Au$_{5}$In$_{3}$ (Cmcm) by DFT (r2SCAN) → resistivity times mean free path along worst axis 16.8 ×10⁻¹⁶ Ω m²
ε-TiO by r2SCAN+U → resistivity times mean free path along worst axis 79.5 ×10⁻¹⁶ Ω m²
BaGaGe (P-6m2) by DFT (r2SCAN) → resistivity times mean free path along worst axis 49.8 ×10⁻¹⁶ Ω m²
Sr$_{2}$Ir$_{3}$ (Cmce) by DFT (r2SCAN) → resistivity times mean free path along worst axis 309 ×10⁻¹⁶ Ω m²
Nb$_{5}$Rh (Cmmm) by DFT (r2SCAN) → resistivity times mean free path along worst axis 9.28 ×10⁻¹⁶ Ω m²
BaMgAl (I4/mmm) by DFT (r2SCAN) → resistivity times mean free path along worst axis 144 ×10⁻¹⁶ Ω m²
CaYRhPd (P4mm) by DFT (r2SCAN) → resistivity times mean free path along worst axis 34.1 ×10⁻¹⁶ Ω m²
Ni$_{3}$Rh$_{2}$B$_{2}$ (C2/m) by DFT (r2SCAN) → resistivity times mean free path along worst axis 9.96 ×10⁻¹⁶ Ω m²
La$_{6}$As$_{2}$P$_{3}$Te (C2/m) by r2SCAN+rVV10 → resistivity times mean free path along worst axis 51.7 ×10⁻¹⁶ Ω m²
Ta2Ru5B2As (P4/mbm) by DFT (r2SCAN) → resistivity times mean free path along worst axis 44.2 ×10⁻¹⁶ Ω m²
Ag$_{2}$Zn$_{2}$Al$_{3}$ (P2$_{1}$/c) by DFT (r2SCAN) → resistivity times mean free path along worst axis 16.9 ×10⁻¹⁶ Ω m²
Zr$_{6}$FeNi (Amm2) by DFT (r2SCAN) → resistivity times mean free path along worst axis 44.1 ×10⁻¹⁶ Ω m²
TiTa$_{3}$V$_{8}$ (P3m1) by DFT (r2SCAN) → resistivity times mean free path along worst axis 19.6 ×10⁻¹⁶ Ω m²
ScHfZrRh (P4mm) by DFT (r2SCAN) → resistivity times mean free path along worst axis 17.6 ×10⁻¹⁶ Ω m², spin polarisation of current 16 %
LaPt3Ge (Cmcm) by DFT (r2SCAN) → resistivity times mean free path along worst axis 30.7 ×10⁻¹⁶ Ω m²
Sr$_{2}$ZnGa$_{3}$ (Fmmm) by DFT (r2SCAN) → resistivity times mean free path along worst axis 33.6 ×10⁻¹⁶ Ω m²
Ca$_{3}$Au$_{8}$Sn (R3m) by DFT (r2SCAN) → resistivity times mean free path along worst axis 32.0 ×10⁻¹⁶ Ω m²
La2ScZn3 (P63/mmc) by DFT (r2SCAN) → resistivity times mean free path along worst axis 22.4 ×10⁻¹⁶ Ω m²
HfMoAl (Amm2) by DFT (r2SCAN) → resistivity times mean free path along worst axis 21.5 ×10⁻¹⁶ Ω m²
Pd$_{6}$ZnSb (P4/mmm) by DFT (r2SCAN) → resistivity times mean free path along worst axis 14.9 ×10⁻¹⁶ Ω m²
Sc$_{3}$Pd$_{4}$In$_{4}$ (Immm) by DFT (r2SCAN) → resistivity times mean free path along worst axis 33.4 ×10⁻¹⁶ Ω m²
La3FeAg (C2/m) by DFT (r2SCAN) → resistivity times mean free path along worst axis 35.0 ×10⁻¹⁶ Ω m², spin polarisation of current 17 %
ScZr$_{2}$N$_{3}$ (Immm) by DFT (r2SCAN) → resistivity times mean free path along worst axis 12.5 ×10⁻¹⁶ Ω m²
Sc$_{6}$PTe$_{3}$Se$_{2}$ (C2/m) by DFT (r2SCAN) → resistivity times mean free path along worst axis 65.4 ×10⁻¹⁶ Ω m²